Calculated properties

CuN$_4$O$_{10}$ (P2$_1$/m, #11) | r²SCAN+rVV10 | hole density of states mass: 12 m_e | effective density of valence states at 300 K: 1.1e+21 per cm³ | distance to the next valence band of its spin: 0.11 eV
LaY$_2$ScP$_4$ (P2/m, #10) | r2SCAN meta-GGA | elastic constant (C11): 162 GPa | elastic constant (C12): 44.0 GPa | elastic constant (C13): 55.3 GPa | elastic constant (C22): 160 GPa | elastic constant (C23): 56.2 GPa | elastic constant (C33): 149 GPa
AgVP$_2$O$_7$ (P2$_1$/c, #14) | r²SCAN+U | bulk modulus: 95 GPa
K$_8$BC$_7$ (C222, #21), close pair | HSE12 | theoretical widest gap near the Fermi level: 1.821 eV | theoretical gap between filled and empty levels: 1.821 eV | net spin moment of the cell: 2 μB | largest spin moment on one atom: 0.294 μB
Tl$_2$PbBr$_4$ (C2/m, #12) | mBEEF | mean electron effective mass: 0.35 m_e
8H-silicon carbide | r2SCAN meta-GGA | strongest infrared line: 800 cm-1 | strongest infrared line's intensity: 1697 km/mol | total infrared intensity: 2581 km/mol | highest polar longitudinal frequency: 978 cm-1; vs observed: SiC (3C, F-43m): zone-centre LO phonon = 972 cm⁻¹ (bulk value)
Sr$_2$EuCu$_2$NbO$_8$ (I4/mcm, #140) | r2SCAN meta-GGA | energy above hull: 0.0 meV/atom | cohesive energy: 5.56 eV/atom | density: 6.45 g/cm³
SrAg$_2$Al$_2$ (I4/mmm, #139) | PET-MAD-S 1.6 (machine-learned potential) | lowest optical phonon at the zone centre (negative if imaginary): 55.64 cm⁻¹
CuIn2Se3Cl (P1) | r2SCAN meta-GGA | lattice constant a: 5.706 Å | lattice constant b: 5.901 Å | lattice constant c: 7.023 Å
Sr$_6$IrIn$_2$ (P2$_1$/c, #14) | r2SCAN meta-GGA | nearest neighbours (Sr–Ir): 2.88 Å | nearest neighbours (Sr–In): 3.43 Å
RbTl$_2$PuI$_6$ (R3, #146) | r²SCAN+U | sizes of spin moments (with spin-orbit coupling, Pu): 4.76 μB | net spin moment (with spin-orbit coupling): 4.86 μB per formula unit
Ni$_2$CuZn (Cm, #8) | r2SCAN meta-GGA | volume: 11.2 Å³/atom
YCuS2 (P2/m) | r2SCAN meta-GGA | electron Frohlich coupling: 0.834 | electron polaron binding: 30 meV | electron polaron mass: 0.54 m_e | hole Frohlich coupling: 1.00 | hole polaron binding: 36 meV | hole polaron mass: 0.78 m_e
In$_3$GaAlP$_5$ (Cm, #8) | GFN1-xTB (tight binding) | lowest optical phonon at the zone centre (negative if imaginary): 52.61 cm⁻¹
ZrTiAs (I4/mmm, #139) | r2SCAN meta-GGA | zero point swelling: 0.38 % of volume | volume at 300 K: 17.84 Å³/atom | density at 300 K: 6.64 g/cm³ | static bulk modulus: 144 GPa | bulk modulus at 0 K: 142 GPa | bulk modulus at 300 K: 139 GPa
Mn$_3$Co$_4$As$_4$ (P$\bar{4}$3m, #215) | a learned potential, quasi-harmonic to first order, on a structure that the potential relaxed and DFT didn't | mean linear thermal expansion at 300 K by a learned potential: 12.8 10⁻⁶/K | mean linear thermal expansion from 300 to 1000 K by a learned potential: 13.6 10⁻⁶/K | mean Grüneisen parameter at 300 K by a learned potential: 1.60 | thermal pressure coefficient at 300 K by a learned potential: 4.07 MPa/K | thermal expansion along a at 300 K by a learned potential: 12.8 10⁻⁶/K | thermal expansion along b at 300 K by a learned potential: 12.8 10⁻⁶/K
Ni$_3$GeS (Pmc2$_1$, #26) | r2SCAN meta-GGA | nearest neighbours (Ni–S): 2.17 Å | nearest neighbours (Ni–Ge): 2.28 Å
LaCoSn$_3$ (I4mm, #107) | r2SCAN meta-GGA | permittivity at 633 nm (ε1): -1.4 | permittivity at 633 nm (ε2): 24
Hf$_4$NbMoC$_6$ (C2/m, #12) | PET-OMat-S (machine-learned potential) (remark: without LO-TO splitting) | highest zone-center phonon frequency: 686 cm-1
BaLaIr (R$\bar{3}$m, #166) | r²SCAN+rVV10 | plasma frequency: 2.60 eV | rms Fermi velocity: 4.48 ×10⁵ m/s | resistivity times mean free path: 33.8 ×10⁻¹⁶ Ω m² | lowest plasma frequency: 2.27 eV | highest plasma frequency: 2.75 eV | resistivity times mean free path along best axis: 30.3 ×10⁻¹⁶ Ω m²
PdAu$_2$Sn$_4$ (C2/m, #12) | r2SCAN meta-GGA | reflectance (450 nm): 73 % | reflectance (550 nm): 72 % | reflectance (633 nm): 71 % | reflectance (650 nm): 71 %
Sr$_4$MgIn$_2$ (R$\bar{3}$m, #166) | r2SCAN meta-GGA | field gradient Vzz (Mg): -0.04 ×10²¹ V/m² | field gradient's asymmetry (Mg): 0.00 | quadrupole coupling size (Mg): 0.198 MHz | highest NQR line (Mg): 0.059 MHz | field gradient Vzz (In): -1.45 ×10²¹ V/m² | field gradient's asymmetry (In): 0.00
Sc$_4$Pd$_2$Cu$_3$ (C2/m, #12) | r2SCAN meta-GGA | width of hyperbolic range: 0.00 eV | mean interband ε2 from 800 to 2500 nm: 32
Mg$_{17}$RhZn$_{11}$ (Cm, #8) | r2SCAN meta-GGA | resistivity times mean free path along worst axis: 20.6 ×10⁻¹⁶ Ω m²